r²SCAN gives the 119Sn Mössbauer spectrum of Sn2Pd3Ca2 (#160) a mean isomer shift against CaSnO3 or SnO2 of 1.85 mm/s.
r²SCAN gives the 119Sn Mössbauer spectrum of Sn2PrLi (#63) a mean isomer shift against CaSnO3 or SnO2 of 1.99 mm/s.